Q: What does rVV10 give for GeFBr [P21/m]?
A: The electron effective mass is 0.33 electron masses.